DFT results

DFT (PBEsol) run on monoclinic wolframite ScNbO4 finished: unit cell volume = 138.4 Å³, number of atoms in the cell = 12, volume per atom = 11.53 Å³
DFT-LDA run on tetragonal Co2PtCu (P4mm) finished: unit cell volume (Z = 1) = 46.35 Å³, volume per atom = 11.59 Å³
DFT (PBEsol) run on rhombohedral Hf2V3Mo2 (R-3m) finished: unit cell volume (hexagonal axes, 21 atoms) = 329.5 Å³
r2SCAN meta-GGA run on monoclinic KPtBi (P21/m) finished: unit cell volume (Z = 4) = 360.7 Å³
r2SCAN meta-GGA run on orthorhombic Ca3Ru2O7 (Cmc21) finished: unit cell volume = 579.8 Å³, number of formula units Z = 4, volume per atom = 12.08 Å³
r2SCAN meta-GGA run on rhombohedral Mg2HgZn2Se5 (R3m) finished: unit cell volume (hexagonal axes, 30 atoms) = 762.7 Å³
MACE-MPA-0 (machine-learned potential) run on tetragonal HfTiTa2Ge2 (I4mm) finished: unit cell volume (12 atoms) = 215.2 Å³
r2SCAN meta-GGA run on tavorite-type LiMg(SO4)F finished: unit cell volume = 175.0 Å³, number of formula units Z = 2
HSE06 hybrid DFT run on chalcopyrite LiInSe2 (I-42d) finished: unit cell volume (Z = 4) = 421.1 Å³
DFT (PBEsol) run on orthorhombic Cr2WMoN4 (Pmm2) finished: unit cell volume = 72.46 Å³, number of formula units Z = 1
DFT (PBEsol) run on monoclinic Na3LiS6 (Cm) finished: unit cell volume = 401.0 Å³, number of formula units Z = 2, volume per atom = 20.05 Å³
HSE06 hybrid DFT run on monoclinic K3BP2 (C2/c) finished: unit cell volume (Z = 4) = 703.4 Å³
SevenNet-0 (machine-learned potential) run on rhombohedral Cs6OBrCl3 (R-3c) finished: unit cell volume (hexagonal axes, 66 atoms) = 2789 Å³
MACE-MPA-0 (machine-learned potential) run on monoclinic Pt2Ni2SiGe3 (Pm) finished: unit cell volume = 119.7 Å³, number of formula units Z = 1, volume per atom = 14.96 Å³
r2SCAN meta-GGA run on hexagonal Na3Sr3FeAs4 (P63mc) finished: unit cell volume (22 atoms) = 596.9 Å³, volume per atom = 27.13 Å³
r2SCAN meta-GGA run on monoclinic LiPSe2 (Cc) finished: unit cell volume = 350.9 Å³, number of atoms in the cell = 16